Computed values

Ni1 Y10 Zn3 (P63/mmc, hexagonal)
functional: DFT-r2SCAN
cell volume V: 747.3 Å³
number of formula units Z: 2